AuZnSb2 (Cm) was studied in r2SCAN, where its colour CIELAB (L*) equals 82, its colour CIELAB (a*) equals 0.00, its colour CIELAB (b*) equals 0.00 and its colour CIELAB (C*) equals 1.
RbMoF4 (P21/c) was studied in HSE06, where its calculated band gap equals 3.66 eV.
RaGd2CoO5 (Immm) was studied in r2SCAN+U, where its largest spin moment within a sphere equals 6.86 μB.
KVS2 (R-3m) was studied in r2SCAN, where its formation energy equals -1.32 eV per atom.
Within r2SCAN+rVV10, molybdenum sulfoselenide (P-6m2) (evaluated at temperature T = 300 K) is found to have a lattice thermal conductivity (a) of 69 W/(m K), a lattice thermal conductivity (b) of 69 W/(m K) and a lattice thermal conductivity (c) of 1.4 W/(m K).
CaFe(SO4)2 (C2/m) was studied in r2SCAN+U, where its mean Bader basin volume (Ca) equals 12.3 Å³, its mean Bader basin volume (Fe) equals 9.8 Å³, its mean Bader basin volume (S) equals 3.3 Å³ and its mean Bader basin volume (O) equals 15.0 Å³.
Na2ScInCl6 (R3) (R3 order with 50% unlike pairs) was studied in PBEsol (remark: doubtful), where its electron effective mass equals 5.72 electron masses.
Within r2SCAN, Hf2Cr4Ge5 (Ibam) is found to have a states at the Fermi level of 0.56 per eV per atom.
Within HSE06, Al3BP3Sb (P3m1) (at 2 GPa) is found to have a density of states within about 0.2 eV of the Fermi level of 0.098 states/eV per atom.
Within r2SCAN and r2SCAN+rVV10, W3Se4S2 (P-6m2) is found to have a static dielectric constant of 11.0.
Within r2SCAN, Sc2GeSi (P21/m) is found to have an elastic constant (C46) of 22.6 GPa.
PdAg6Au5 (Immm) was studied in r2SCAN, where its permittivity at 633 nm (ε1) equals -12 and its permittivity at 633 nm (ε2) equals 6.5.
Ca3LaIr8 (P3m1) was studied in r2SCAN, where its electrons per atom (filled shells, La 5d) equals 2.4, its band centre from the Fermi level (filled shells, La 5d) equals -3.01 eV, its electrons per atom (filled shells, La 4f) equals 0.3, its band centre from the Fermi level (filled shells, La 4f) equals -2.01 eV, its electrons per atom (filled shells, Ir 5d) equals 8.1 and its band centre from the Fermi level (filled shells, Ir 5d) equals -2.85 eV.
Within r2SCAN+rVV10, Pmn21 Ag3PS4(010) on Fm-3m GeTe(111) is found to have a work of separation of 0.395 J/m², a shortest distance across of 2.57 Å and an interface dipole of 0.549 eV.
Pd6Bi5AsSb2 (P1) (widely separated impurity pair) was studied in optB88-vdW, where its density of states within about 0.4 eV of the Fermi level equals 0.467 states/eV per atom.
Within HSE06, Li on Ga's site next to Zn on Ga's site in β-Ga2O3 (C2/m) (remark: the host may rearrange around Li_Ga–Zn_Ga(+1); shallow levels aren't counted) is found to have a highest stable charge of 1 e.
Within HSE06, Sc10Se19 (P42/n) is found to have a calculated band gap of 0.38 eV.
Within r2SCAN, hexagonal MnNiGa (P63/mmc) is found to have an electrons per atom (filled shells, Ga 4p) of 2.7 and a band centre from the Fermi level (filled shells, Ga 4p) of -3.58 eV.
6H-BaTcO3 (P63/mmc) was studied in r2SCAN, where its mean phonon frequency (Ba) equals 104 cm-1, its mean phonon frequency (Tc) equals 243 cm-1 and its mean phonon frequency (O) equals 404 cm-1.
Within r2SCAN+D3(BJ), a sheet of Zr2TiTe6 (C2/m) (1 layer) is found to have a formation energy of -0.86 eV per atom.
Within HSE06, RbK2CuF8 (P2/m) is found to have a calculated band gap of 2.25 eV.
Within r2SCAN, Ag2Ga2Se3S (C2) is found to have an elastic constant (C11) of 84.7 GPa, an elastic constant (C12) of 51.6 GPa, an elastic constant (C13) of 35.0 GPa, an elastic constant (C22) of 81.1 GPa, an elastic constant (C23) of 44.7 GPa and an elastic constant (C33) of 55.8 GPa.
LiNaAg2I4 (I-42m) was studied in GW (G0W0@PBEsol), where its calculated band gap equals 3.86 eV.
Within r2SCAN+rVV10, NpI2Br (C2/m) is found to have a sizes of spin moments (with spin-orbit coupling, Np) of 3.63 μB and a net spin moment (with spin-orbit coupling) of 3.88 μB per formula unit.